Calculated properties

[r2SCAN+rVV10] C30H22Cl4CuN8O4 [P-1, No. 2]: mean Cu spin magnetic moment including the spin polarization it induces = 1 Bohr magnetons
[r2SCAN+U] ScCoAg2F7 [Imma, No. 74]: mean Co spin magnetic moment including the spin polarization it induces = 3 Bohr magnetons
[r2SCAN+U] Cr2Ba3SbO9 [Ama2, No. 40]: mean Cr spin magnetic moment including the spin polarization it induces = 2.5 Bohr magnetons
[DFT (r2SCAN)] NiVTi2 [P4/mmm, No. 123]: mean V spin magnetic moment including the spin polarization it induces = 0.89 Bohr magnetons
[DFT (r2SCAN)] TiZr3Sb2 [Immm, No. 71]: mean Ti spin magnetic moment including the spin polarization it induces = 0.83 Bohr magnetons
[r2SCAN+U] TaCrBa2O6 [Fm-3m, No. 225]: mean Cr spin magnetic moment including the spin polarization it induces = 3 Bohr magnetons
[DFT (r2SCAN)] SnMnCu2Te2S2 [C2, No. 5]: mean Mn spin magnetic moment including the spin polarization it induces = 5 Bohr magnetons
[r2SCAN+U+rVV10] FeNa6Br6Cl2 [Fm-3m, No. 225]: mean Fe spin magnetic moment including the spin polarization it induces = 4 Bohr magnetons